DFT results

1. a-InO (atomic ratio In:O = 40:60), substitutional vanadium on the In site, averaged over sites: hybrid DFT (HSE06) (remark: this method failed its lab check; a learned potential made the glass) ε(+2/+1) − E_v 1.94 eV, E_c − ε(+2/+1) 0.18 eV
2. SiSe2 (P21/c), B on Si's site, site 4e at 0.16 0.15 0.28: r²SCAN+rVV10 with HSE06 band edges (remark: further charges may be stable) ε(0/-1) − E_v 1.07 eV, E_c − ε(0/-1) 2.02 eV